Task: estimate the r2SCAN+SOC result for hole transport in BaSbF5 (#57).
Answer: largest ratio of power factor to scattering time at 300 K 5.4 ×10¹⁰ W/(m K² s), largest ratio of power factor to scattering time at 600 K 9.5 ×10¹⁰ W/(m K² s) and largest ratio of power factor to scattering time at 900 K 12 ×10¹⁰ W/(m K² s)

Task: estimate the r²SCAN result for LaLuO3 (R-3c).
Answer: size of the Lu NMR quadrupolar coupling CQ 880 MHz, highest Lu NQR frequency 189 MHz, zz component of the O electric-field-gradient tensor in its principal axis system 2.82 ×10²¹ V/m², O-site field-gradient asymmetry parameter 0.41, size of the O NMR quadrupolar coupling CQ 1.74 MHz and highest O NQR frequency 0.507 MHz

Task: estimate the r2SCAN shifted to the HSE06 gap result for CeScS3 (Pnma).
Answer: n (E ∥ a, λ = 589 nm) 2.59, RI at 589 nm (along b) 2.57 and refractive index nc at 589 nm 2.55

Q: What does r²SCAN give for LaPd9In2 (P4/mmm)?
A: The ε1 at 633 nm is 1.8 and the imaginary part of the dielectric function at 633 nm is 23.

Q: What does GGA-PBEsol give for HfAu4 (#87) (on the lattice of TiAu4)?
A: The density of states within about 0.2 eV of the Fermi energy is 0.255 states/eV per atom.

Q: What does HSE06+SOC give for free carriers (electrons) in La3MgAlS7 (#173)?
A: The thermopower S with 1e+18 carriers/cm³ at 900 K is -656 μV/K, the thermopower S with 1e+19 carriers/cm³ at 900 K is -458 μV/K, the thermopower S with 1e+20 carriers/cm³ at 900 K is -263 μV/K and the thermopower S with 1e+21 carriers/cm³ at 900 K is -95 μV/K.

Task: estimate the MS2 result for rock-salt CsH (#225).
Answer: isotropic shear modulus 6.95 GPa, isotropic Young's modulus 16.7 GPa, orientation-averaged Poisson's ratio 0.204, C11 23.3 GPa, C12 2.5 GPa and C13 2.5 GPa

Q: What does vdW-DF3-opt2 give for a nanosheet of Ta3CSe3 (#148) (1 layer)?
A: The cleavage energy Ecl is 0.38 J/m^2.

Task: estimate the vdW-DF-cx result for Cu3Au-type PtNi3 (spins alternating (111) planes) (remark: doubtful: it includes the strain energy of another functional's geometry).
Answer: total energy minus that of the run with ferromagnetic starting moments 25.05 meV per Ni atom

Task: estimate the r²SCAN result for chalcopyrite ZnSiAs2 (#122).
Answer: D_calc 4.71 g/cm³, energy relative to competing phases -107 meV per atom and cohesive energy 3.24 eV/atom
Experimentally, it has a density of 4.7 g/cm³ (chalcopyrite).

Task: estimate the r²SCAN result for W3VC4 (Cmm2).
Answer: D_calc 13.33 g/cm³, mean nearest-neighbor separation 2.174 Å, cell parameter a 5.592 Å, b 5.779 Å, length of lattice vector c 5.016 Å and avg. NN distance at the V site (6 neighbors) 2.172 Å

Q: What does r²SCAN give for Hf6NiAs2 (P-62m) (remark: metallic, and in good metals electrons carry most of the heat)?
A: The bulk-to-shear modulus ratio is 1.69, the speed of sound (longitudinal) is 4.53 km/s, the transverse elastic wave velocity vt is 2.61 km/s, the average sound speed v_avg is 2.89 km/s, the TD is 325 K and the amorphous limit of the lattice thermal conductivity is 0.77 W m-1 K-1.

Q: What does r²SCAN give for Sc5Rh2 (#15)?
A: The second-order elastic constant C46 is -5.9 GPa.

Q: What does HSE give for Ga2Se5 (001) (#12) (top layer a half layer of Se, then Se and GaSe, from the bulk band edges)?
A: The surface electron affinity (EA) is 4.09 eV.

Q: What does HSE06+SOC give for free carriers (electrons) in YCo3O6 (#12)?
A: The thermopower S with 1e+18 carriers/cm³ at 900 K is -827 μV/K, the thermopower S with 1e+19 carriers/cm³ at 900 K is -629 μV/K, the thermopower S with 1e+20 carriers/cm³ at 900 K is -431 μV/K and the thermopower S with 1e+21 carriers/cm³ at 900 K is -238 μV/K.

Task: estimate the AMSET (on r2SCAN's bands) result for Zn2SnSe4 (#121) (light: 520, lifetime: 1, gap: G0W0, bands: semilocal).
Answer: μn in the cell 244.8 cm² V⁻¹ s⁻¹ and hole mobility μp in the solar cell 26.8 cm² V⁻¹ s⁻¹